Computed values

1. ZnSe (zinc selenide) [F4̄3m], diffusion of the In_Zn-Va_Zn complex, zinc-blende, -1 charge state: HSE06 ΔEm for 3D migration 1.38 eV, highest saddle-point energy for solute jumps 1.12 eV
2. HfO2 [P21/c], N migration by the vacancy mechanism, monoclinic, on O's site, paired with a vacancy of O, charge -1: r2SCAN migration energy (Em) parallel to [0 1 0] 3.24 eV, highest saddle-point energy for solute jumps 3.09 eV, upper-bound migration energy Em parallel to the (1 0 0) plane 3.34 eV, activation barrier for 3D migration (upper bound) 3.37 eV